Within vdW-DF3-opt1, a (100)-oriented KHI$_2$ surface [I4/mcm, #140] (7.9 Å thick film) is found to have a surface ionization potential of 6.51 eV.